CTi2Zn [P6_3/mmc] was studied in r²SCAN, where its volume of the unit cell (Z = 2) equals 109.5 Å³ and its volume per atom equals 13.69 Å³. Within r²SCAN, Sr3Pd7Al2 [R-3m] is found to have a volume of the unit cell (hexagonal axes, 36 atoms) of 702.7 Å³ and a volume per atom of 19.52 Å³. Ti2MnFeCu2Al2 [P-4m2] was studied in PBEsol, where its volume of the unit cell equals 101.3 Å³ and its number of formula units Z equals 1. DyLi3Pm2Se6 [C2/m] was studied in r²SCAN, where its volume of the unit cell equals 578.2 Å³ and its number of atoms in the cell equals 24. AgAl4Ba2Ge3 [P-4m2] was studied in r²SCAN, where its volume of the unit cell (Z = 1) equals 229.3 Å³ and its volume per atom equals 22.93 Å³. Within HSE06, CdMg7S6Se2 [P3m1] is found to have a volume of the unit cell of 381.9 Å³ and a number of formula units Z of 1. Within MACE-MPA-0 (machine-learned potential), Co3Al2B2 [Cmmm] is found to have a volume of the unit cell (14 atoms) of 135.7 Å³. Within PBE, Cd4Pb3Sr4Te3 [Cm] is found to have a volume of the unit cell (Z = 2) of 955.7 Å³ and a volume per atom of 34.13 Å³. Within HSE06+D3, PtSSe3Zr [Cm] is found to have a volume of the unit cell of 273.0 Å³ and a number of formula units Z of 2. BInLi2S4 [I-4] was studied in r²SCAN, where its volume of the unit cell equals 300.1 Å³ and its number of atoms in the cell equals 16. P6Ti5 [Cmmm] was studied in PBEsol, where its volume of the unit cell equals 331.7 Å³ and its number of formula units Z equals 2. Within r2SCAN+rVV10, BrHgI [P2_1] is found to have a volume of the unit cell (Z = 2) of 213.7 Å³ and a volume per atom of 35.62 Å³. Within MS1, Mg2PbTe4Zn [Pmm2] is found to have a volume of the unit cell (Z = 1) of 283.2 Å³. Within r²SCAN, Hg2Na3O6Pd [C2/m] is found to have a volume of the unit cell of 305.8 Å³, a number of formula units Z of 2 and a volume per atom of 12.74 Å³. Ga2Se16Sn2Sr6Zn3 [I2_13] was studied in r2SCAN+rVV10, where its volume of the unit cell (Z = 4) equals 3148 Å³. Within SevenNet-l3i5 (machine-learned potential), In2Mg3O6 [R3m] is found to have a volume of the unit cell (hexagonal axes) of 435.1 Å³, a number of formula units Z of 3 and a volume per atom of 13.18 Å³. KHgI3 [Pm-3m] was studied in PBEsol, where its volume of the unit cell equals 204.7 Å³ and its number of atoms in the cell equals 5. CaAs2S3O [Cm] was studied in PBEsol, where its volume of the unit cell (14 atoms) equals 310.7 Å³ and its volume per atom equals 22.20 Å³. C5ScV4 [R-3m] was studied in PBEsol, where its volume of the unit cell (hexagonal axes) equals 278.4 Å³ and its number of formula units Z equals 3. HfO6Ti2 [P-1] was studied in r2SCAN+rVV10, where its volume of the unit cell equals 219.1 Å³ and its number of atoms in the cell equals 18. Within PBEsol, Sn2Ge8Se5STe4 [Amm2] is found to have a volume of the unit cell of 980.6 Å³ and a number of formula units Z of 2. PtS2Se2Ti [C2/m] was studied in vdW-DF-C09, where its volume of the unit cell (Z = 2) equals 239.1 Å³ and its volume per atom equals 19.93 Å³. Within r²SCAN, B4ReRu [P-6m2] is found to have a volume of the unit cell (Z = 1) of 53.70 Å³ and a volume per atom of 8.950 Å³. Within r2SCAN+rVV10, C15H10BrClO3 [P-1] is found to have a volume of the unit cell of 662.4 Å³ and a number of formula units Z of 2. AgHgPO4 [Pc] was studied in PBEsol, where its volume of the unit cell equals 215.8 Å³ and its number of atoms in the cell equals 14. Mg2SnS4 [I-42m] was studied in HSE06, where its volume of the unit cell (Z = 2) equals 357.0 Å³ and its volume per atom equals 25.50 Å³. Within MACE-MPA-0 (machine-learned potential), GaN3Sc2 [P-6m2] is found to have a volume of the unit cell (Z = 2) of 153.4 Å³. Cs2Ga9Rb [I-4m2] was studied in PBE, where its volume of the unit cell equals 649.5 Å³ and its number of atoms in the cell equals 24. AgIn2Nb [P4/mmm] was studied in LDA, where its volume of the unit cell equals 73.11 Å³ and its number of formula units Z equals 1. Within PBEsol, GeO4Si [P2_1/c] is found to have a volume of the unit cell of 96.21 Å³ and a number of formula units Z of 2. Pb5SSe4 [P-1] was studied in PBEsol, where its volume of the unit cell equals 278.5 Å³, its number of formula units Z equals 1 and its volume per atom equals 27.85 Å³. CuIn [Pmma] was studied in PBEsol, where its volume of the unit cell equals 67.29 Å³ and its number of atoms in the cell equals 4.